tetragonal La2Rh4Ga3Al in P-4m2 | DFT-r2SCAN | bulk modulus: 124 GPa
tetragonal LaPd2AlSn in P4/nmm | DFT-r2SCAN | interband ε2 (3 eV): 7.7 | interband ε2 (5 eV): 7.5
tetragonal CuInSe2(103) grown on tetragonal AgAlSe2(103), coincidence cell 2 | r2SCAN+rVV10 | work of separation: 1.41 J/m² | shortest distance across: 2.41 Å | interface dipole: -0.59 eV
triclinic NiGaO3 in P-1, temperature: 600 K | r2SCAN+U | lattice thermal conductivity within one 100 nm grain (a): 5.0 W/(m K) | lattice thermal conductivity within one 100 nm grain (b): 4.8 W/(m K) | lattice thermal conductivity within one 100 nm grain (c): 5.1 W/(m K)
rhombohedral SrZnSbI in R-3m | r2SCAN+rVV10 | energy above hull: 17 meV/atom | cohesive energy: 3.05 eV/atom | density: 5.03 g/cm³ | formation energy with spin-orbit coupling: -1.075 eV/atom
monoclinic RbNaOsCl6 in C2 | r2SCAN+rVV10 | electron mass (at 3° from a): 14 m_e
Ca3SiO in Pnma, Si vacancy | DD-RSH-CAM (remark: further charges may be stable) | transition level above valence band (+2/+1): 0.52 eV | transition level below conduction band (+2/+1): 0.01 eV | transition level above valence band (+1/0): 0.54 eV | transition level below conduction band (+1/0): 0.00 eV
fcc Cu(111) grown on β-BiF3(010) | r2SCAN+rVV10 (remark: this method failed a lab check: work of separation) | work of separation: 0.535 J/m²
triclinic Fe6Ti4O15 in P-1 | r2SCAN+U | other spins edge below the valence band top: 1.08 eV | other spins edge above the conduction band bottom: 0.61 eV
orthorhombic TlLaGeSe4 in Pbca, substitutional Mg on the La site, under the most favorable growth conditions for the defect | r2SCAN+rVV10 with HSE06 band edges | formation energy with Fermi level at valence band top (charge +1): 0.99 eV | formation energy with Fermi level at valence band top (charge 0): 1.21 eV | formation energy with Fermi level at valence band top (charge -1): 1.54 eV
tetragonal NaLiCuPS4 in I-4 | HSE06+BSE | binding energy of the lowest direct exciton: 0.553 eV | energy of the lowest bright exciton: 2.979 eV | refractive index at 589 nm with excitons: 2.449
orthorhombic KCuS in Pnma, vacant S site, under the most favorable growth conditions for the defect | r2SCAN+rVV10 with HSE06 band edges (remark: further charges may be stable) | formation energy with Fermi level in mid gap: 2.53 eV
Ru2AlGa3 in C2 | DFT-PBEsol | formation energy: -0.5 eV/atom
HfCu4ZnAl2 in R-3m | DFT-r2SCAN | resistivity times mean free path along worst axis: 13.9 ×10⁻¹⁶ Ω m²
LaGdCu2O4 in P-3m1 | DFT-HSE06 | calculated band gap: 3.9 eV
CsLu(SeO4)2 in P-3 | DFT-r2SCAN | volume: 19 Å³/atom
monoclinic YSbSe3 in P21/m, substitutional Te on the Sb site | DFT-HSE06 | transition level above valence band (+1/-1): 0.69 eV | transition level below conduction band (+1/-1): 0.65 eV
LaPd2In in Pmma | DFT-r2SCAN | mean Bader charge (La): 1.53 e | mean Bader charge (Pd): -0.67 e | mean Bader charge (In): -0.18 e
C12H36GaI3O6S6 in R-3 | r2SCAN+rVV10 | mean Bader basin volume (Ga): 6.9 Å³ | mean Bader basin volume (H): 6.2 Å³ | mean Bader basin volume (C): 11.2 Å³ | mean Bader basin volume (O): 15.2 Å³ | mean Bader basin volume (S): 16.8 Å³ | mean Bader basin volume (I): 55.2 Å³
monoclinic LiTlHgF4 in P21/m | r2SCAN+rVV10 | nearest neighbours (Li–F): 1.81 Å | nearest neighbours (Hg–F): 2.26 Å | nearest neighbours (Tl–F): 2.51 Å
film of CuAu(101) on Pd2Si(10−11) (Fe2P structure) | r2SCAN+rVV10 | work of separation: 2.28 J/m² | work of adhesion (at most twice the metal's surface energy): 2.28 J/m² | contact angle: 52 degrees | spacing: 1.82 Å
monoclinic Mn2TaTe6 in C2/m | DFT-HSE06 | calculated band gap: 0.0 eV
Mg3FeO4 in C2/m | Meep, on r2SCAN+U with the gap of HSE06 | wire-grid extinction ratio at 365 nm: 0.1 dB | wire-grid transmittance at 365 nm: 96 %
Y5Sb4P in I4/mmm | r2SCAN+rVV10 | mean Bader charge (Y): 1.76 e | mean Bader charge (Sb): -1.72 e | mean Bader charge (P): -1.92 e
monoclinic Sc2CoAs in P21/m | DFT-r2SCAN | states at the Fermi level per eV per atom of its element (Sc 3d): 0.23 | states at the Fermi level per eV per atom of its element (Co 3d): 0.37 | states at the Fermi level per eV per atom of its element (As 4s): 0.009 | states at the Fermi level per eV per atom of its element (As 4p): 0.12
tetragonal BaSrLa2F10 in I4/mmm | PBEsol+D3 | hole mass (harmonic mean over directions): 2.774 m_e
Ga3Al2P4Sb in Cm | PET-OMat-S (machine-learned potential) (remark: without LO-TO splitting) | highest zone-center phonon frequency: 423 cm-1
tetragonal HfPd5Zn in P4/mmm | DFT-r2SCAN | electrons per atom (filled shells, Hf 5d): 2.7 | band centre from the Fermi level (filled shells, Hf 5d): -2.96 eV | electrons per atom (filled shells, Pd 4d): 9.4 | band centre from the Fermi level (filled shells, Pd 4d): -2.67 eV | electrons per atom (filled shells, Zn 3d): 10 | band centre from the Fermi level (filled shells, Zn 3d): -6.79 eV
tetragonal Ti3RuRh2 in P4/mmm | DFT-r2SCAN | mean interband ε2 from 800 to 2500 nm: 27
monoclinic Cu5Au2Zn4 in C2/m | DFT-r2SCAN | elastic constant (C44): 68.3 GPa | elastic constant (C55): 26.0 GPa | elastic constant (C66): 60.1 GPa | elastic constant (C15): -13.0 GPa | elastic constant (C25): -0.8 GPa | elastic constant (C35): 18.7 GPa
monoclinic Au4H4SeS3 in Cm | PET-OMat-S+D3(BJ) (machine-learned potential) | volume: 18 Å³/atom
La2Ag7Al3 in P2/m | DFT-r2SCAN | reflectance (450 nm): 46 % | reflectance (550 nm): 56 % | reflectance (633 nm): 59 % | reflectance (650 nm): 60 %